Simulation summary

Compound  Space group  Functional  Remark  Result
cubic Bi₄Mn₆O₁₉  I23  r2SCAN+U  has imaginary modes  most imaginary phonon frequency -61 cm-1
orthorhombic Ba₂YGeS₅  Cmc2₁  r2SCAN+rVV10  has imaginary modes  most imaginary phonon frequency -288 cm-1; highest phonon frequency 364 cm-1
rhombohedral Sc₆VO₁₂  R3̄  r2SCAN  has imaginary modes  most imaginary phonon frequency -288 cm-1
monoclinic SrNiRuO₆  C2  r2SCAN+U  has imaginary modes  most imaginary phonon frequency -35 cm-1